According to r2SCAN+rVV10, MgHg3Te4 (space group #215) has a vibrational contribution to the free energy at 50 K of 16 meV atom⁻¹, a vibrational contribution to the free energy at 100 K of 6 meV atom⁻¹, a vibrational contribution to the free energy at 200 K of -30 meV atom⁻¹, a vibrational contribution to the free energy at 298 K of -76 meV atom⁻¹, a vibrational contribution to the free energy at 600 K of -264 meV atom⁻¹ and a vibrational contribution to the free energy at 1000 K of -572 meV atom⁻¹.

According to DFT (r2SCAN), CuNiRhS4 (space group #74) has a 3d-projected electron count per Cu site in the occupied bands of 9.6, a band center ε_3d − E_F of occupied Cu states of -2.56 eV, a 3d-projected electron count per Ni site in the occupied bands of 8.5, a band center ε_3d − E_F of occupied Ni states of -3.00 eV, a 4d-projected electron count per Rh site in the occupied bands of 7.8 and a band center ε_4d − E_F of occupied Rh states of -2.93 eV.

At the r2SCAN with HSE06 band edges level, Mg replacing Sm in Sm2O2(CN2) (space group #164) (remark: further charges may be stable) shows an emission FWHM at 300 K for electron capture in charge state 0 of 0.54 eV.

At the r2SCAN+rVV10 level, CrSnS2 (space group #11) shows a largest local spin moment inside an integration sphere of 2.64 μ_B.